With r2SCAN+rVV10, we obtain for TiZnCs2Se4 in I-4, tetragonal a unit cell volume (16 atoms) of 527.4 Å³.

With rVV10, we obtain for Sn3GeS6Se2 in P3m1, trigonal a unit cell volume of 284.9 Å³, a number of atoms in the cell of 12 and a volume per atom of 23.74 Å³.

With r2SCAN+rVV10, we obtain for chalcopyrite FeAgSe2 a unit cell volume (16 atoms) of 377.6 Å³.

Calculations on NiPt6Ru in P4/mmm, tetragonal with HSE12s (remark: doubtful) yield a unit cell volume of 118.7 Å³, a number of formula units Z of 1 and a volume per atom of 14.83 Å³.

With SevenNet-l3i5 (machine-learned potential), we obtain for W3TeO12 in Pmm2, orthorhombic a unit cell volume of 229.7 Å³ and a number of atoms in the cell of 16.

With r2SCAN+rVV10, we obtain for indium tribromide in C2/m, monoclinic a unit cell volume of 494.7 Å³ and a number of formula units Z of 4.

Calculations on SnNa2Br5 in Cmcm, orthorhombic with r2SCAN+rVV10 yield a unit cell volume of 1059 Å³ and a number of formula units Z of 4.

Calculations on WMg2O5 in Cmcm, orthorhombic with SevenNet-0 (machine-learned potential) yield a unit cell volume (Z = 4) of 402.4 Å³.

With rev-vdW-DF2, we obtain for PtSnTiS6 in R3, rhombohedral a unit cell volume (hexagonal axes, 27 atoms) of 565.5 Å³.

With r²SCAN, we obtain for Sn9TiO20 in C2/m, monoclinic a unit cell volume (Z = 2) of 715.2 Å³.

With PBEsol, we obtain for LuCaSi2 in Amm2, orthorhombic a unit cell volume of 167.3 Å³, a number of formula units Z of 2 and a volume per atom of 20.91 Å³.

With PET-OMAD-S (machine-learned potential), we obtain for CuGaSSe in Ama2 a unit cell volume (32 atoms) of 635.5 Å³ and a volume per atom of 19.86 Å³.

Calculations on C16H19ClFN in P-1, triclinic with r2SCAN+rVV10 yield a unit cell volume (76 atoms) of 699.2 Å³ and a volume per atom of 9.200 Å³.

With r²SCAN, we obtain for PdMnAs in F-43m, cubic a unit cell volume (Z = 4) of 212.4 Å³.

With r²SCAN, we obtain for hafnium zirconate in P-42_1m, tetragonal a unit cell volume (12 atoms) of 151.6 Å³ and a volume per atom of 12.63 Å³.

Calculations on HfCl4 in P2/c with MACE-MPA-0+D3(BJ) (machine-learned potential) yield a unit cell volume (10 atoms) of 277.9 Å³ and a volume per atom of 27.79 Å³.

Calculations on In3Ga2Al2P7 in R3m with HSE06 yield a unit cell volume (hexagonal axes) of 950.2 Å³ and a number of atoms in the cell of 42.

Calculations on cubic NbSrO3 with PBE yield a unit cell volume (5 atoms) of 67.01 Å³ and a volume per atom of 13.40 Å³.

With PBEsol, we obtain for Al4NAs3 in Pmm2 a unit cell volume (Z = 1) of 151.7 Å³.

With LAK, we obtain for millerite (NiS) in R3m a unit cell volume (hexagonal axes, 18 atoms) of 275.9 Å³.

With LDA, we obtain for LiNaK2S2 in P-4m2, tetragonal a unit cell volume of 132.3 Å³ and a number of formula units Z of 1.

Calculations on TiCrN2 in P6_3/mmc, hexagonal with MACE-MPA-0 (machine-learned potential) yield a unit cell volume (Z = 2) of 72.69 Å³.

Calculations on Cd4S3Se in P3m1, trigonal with SevenNet-l3i5 (machine-learned potential) yield a unit cell volume (8 atoms) of 217.1 Å³.

Calculations on Mg2Rh5GeB2 in P4/mbm with r²SCAN yield a unit cell volume of 253.4 Å³ and a number of formula units Z of 2.

With PET-MAD-S 1.6 (machine-learned potential), we obtain for Na2RbAs in Pmmn, orthorhombic (remark: doubtful: it relaxed to a cell whose proportions differ from the given one's by over 8%) a unit cell volume (8 atoms) of 247.7 Å³ and a volume per atom of 30.96 Å³.

Calculations on potassium hexafluoroiridate(V) in R-3m, rhombohedral with PBEsol yield a unit cell volume (hexagonal axes, 24 atoms) of 369.9 Å³.

With r2SCAN+rVV10, we obtain for CdNi5P in P4/mmm, tetragonal a unit cell volume of 83.77 Å³ and a number of formula units Z of 1.

With r²SCAN, we obtain for RhPtCa2O6 in P2_1/c, monoclinic a unit cell volume (Z = 2) of 228.4 Å³.

With r²SCAN, we obtain for W2Zr2N3 in C2/m, monoclinic a unit cell volume (Z = 2) of 173.3 Å³.

Calculations on Zn2SSe in P3m1, trigonal with r²SCAN yield a unit cell volume of 84.48 Å³, a number of formula units Z of 1 and a volume per atom of 21.12 Å³.

With r2SCAN+rVV10, we obtain for Bi2Cd3OF10 in C2 a unit cell volume of 1705 Å³ and a number of formula units Z of 8.

Calculations on Y2LiSbO6 in R3, rhombohedral with r²SCAN yield a unit cell volume (hexagonal axes, Z = 3) of 391.2 Å³.